Simulation summary

crystal & symmetry & system & method & 100 × F$_{cubic}$/F$_{harmonic}$ at classical thermal displacements & percentage contribution of four-phonon processes to the scattering of heat-carrying phonons & tunnelling contribution as a percentage of thermal conductivity \\
\hline
orthorhombic Ba$_2$Ge$_2$Se$_5$ & Pnma & 300 K & r2SCAN+rVV10 & 20 & 6 & 13 \\
zinc-blende AlP & F-43m & at 300 K & DFT (r2SCAN) & 16 & 9 & 0.00 \\